PBEsol predicts that ZrRuFeGe (F-43m) has a unit cell volume (16 atoms) of 225.9 Å³.

LDA predicts that cubic perovskite CsCaF3 (Pm-3m) has a conventional cell volume (5 atoms) of 86.91 Å³.

r²SCAN gives Ba4Ni2O7 (C2/m) a volume of the unit cell (52 atoms) of 829.4 Å³.

r²SCAN predicts that KZnAsO4 (Cc) has a conventional cell volume (Z = 4) of 432.0 Å³ and a volume per atom of 15.43 Å³.